DFT results

Rh2AuSn4 [R-3m] by DFT-r2SCAN -> unit cell volume (hexagonal axes) 440.4 Å³, number of formula units Z 3
La2CuSnS5 [Cmc21] by DFT-r2SCAN -> cell volume V 790.9 Å³, number of formula units Z 4